scheelite LuVO<sub>4</sub>, temperature: 300, grain: 20 / r2SCAN meta-GGA / phonon thermal conductivity along the c axis at room temperature from r2SCAN Boltzmann transport calculations: 5.42 W/(m K) [measured: LuVO4 (zircon type, I41/amd): thermal conductivity = 9.77 W/(m K) (along c)]
C<sub>10</sub>H<sub>7</sub>ClN<sub>2</sub> (P2<sub>1</sub>/c, no. 14) / r2SCAN+rVV10 / computed energy band gap: 3.35 eV
Sc2Au6In (C2/m) / r2SCAN meta-GGA / bare intraband plasma frequency ħω_p: 4.09 eV / minimum unscreened ħω_p over polarizations: 3.17 eV / lowest plasmon energy ħω_pl: 11.03 eV / localized surface plasmon resonance quality factor −ε<sub>1</sub>/ε<sub>2</sub> at 633 nm: 0.02 / total solar absorptance of an opaque surface: 42 % / visible light transmittance of a 10 nm film: 24 %
CaAsO3 (Cmcm) / r2SCAN meta-GGA / NN As–O separation: 1.73 angstrom / NN Ca–O separation: 2.38 angstrom
wurtzite InAs (P63mc) / r2SCAN+rVV10 / principal EFG component V<sub>zz</sub> at the In site: 0.38 ×10²¹ V/m² / EFG asymmetry (In): 0.00 / In quadrupolar coupling constant C<sub>Q</sub> (absolute value): 7.14 MHz / max. NQR freq. (In): 1.19 MHz / principal EFG component V<sub>zz</sub> at the As site: 0.74 ×10²¹ V/m² / EFG asymmetry (As): 0.00
ZrTeH<sub>2</sub> (R-3m, no. 166) / optB88-vdW / ΔE<sub>f</sub>: -0.63 eV/atom
MgScCuSn (F-43m, no. 216) / r2SCAN meta-GGA (remark: without LO-TO splitting) / highest Γ-point phonon frequency: 228 1/cm
chenite (Pb<sub>4</sub>Cu(SO<sub>4</sub>)<sub>2</sub>(OH)<sub>6</sub>) / r2SCAN meta-GGA / vib. free energy (50 K): 122 meV per atom / vib. free energy (100 K): 120 meV per atom / vib. free energy (200 K): 108 meV per atom / vib. free energy (298 K): 89 meV per atom / vib. free energy (600 K): 2 meV per atom / vib. free energy (1000 K): -162 meV per atom
Y<sub>2</sub>Ag<sub>3</sub>Pt<sub>3</sub>P<sub>2</sub> (Fmm2, no. 42) / WC / ΔE<sub>f</sub>: -0.62 eV/atom
Ti2VB2 (Immm) / r2SCAN meta-GGA / principal EFG component V<sub>zz</sub> at the Ti site: -1.43 ×10²¹ V/m² / EFG asymmetry (Ti): 0.70 / Ti quadrupolar coupling constant C<sub>Q</sub> (absolute value): 8.52 MHz / max. NQR freq. (Ti): 1.73 MHz / principal EFG component V<sub>zz</sub> at the V site: -6.97 ×10²¹ V/m² / EFG asymmetry (V): 0.50
TaVRh<sub>2</sub> (P4/mmm, no. 123) / r2SCAN meta-GGA / NN Ta–Rh separation: 2.72 angstrom / NN V–Rh separation: 2.72 angstrom
Co<sub>2</sub>RhPt (P4/mmm, no. 123), (111) slab, outermost layer Co<sub>2</sub>RhPt, subsurface Co<sub>2</sub>RhPt / r2SCAN meta-GGA / shift of the outer Co atoms toward the vacuum, relative to the slab midplane: -0.12 angstrom / shift of the outer Rh atoms toward the vacuum, relative to the slab midplane: -0.05 angstrom / shift of the outer Pt atoms toward the vacuum, relative to the slab midplane: 0.04 angstrom
TiRh<sub>2</sub>Al<sub>3</sub> (P4/mmm, no. 123), (110) slab, 6.2 Å thick / DFT (PBEsol) / computed energy band gap: 0.00 eV
Cs<sub>2</sub>HgSnSe<sub>4</sub> (I-4, no. 82) / HSE06 hybrid DFT / V/N: 37.2 A^3/atom
LaLu<sub>0.5</sub>Sc<sub>0.5</sub>O<sub>3</sub> (Pnma, no. 62), randomly substituted solid solution / HSE06 hybrid DFT / computed electronic band gap E<sub>g</sub> with SOC included: 5.73 eV / computed bowing constant of the band gap: 0.60 eV / bowing parameter b (with SOC): 1.08 eV
Nb3N2 (R-3c) / r2SCAN meta-GGA / electron-phonon coupling strength: 0.71 / proportion of the total e-ph coupling strength λ carried by the three lowest-lying branches: 19 % / T<sub>c</sub>: 7.9 K / superconducting critical temperature T<sub>c</sub> (anisotropic calculation): 8.5 K / Tc (McMillan): 8.8 K / Tc (Allen-Dynes): 9.1 K